r2SCAN+rVV10 gives In<sub>2</sub>TeS<sub>2</sub> in R3m a net moment per formula unit of 0.00 μB. r2SCAN predicts that Mg<sub>4</sub>BeGa<sub>4</sub> in C2/m has a net moment per formula unit of 0.00 μB.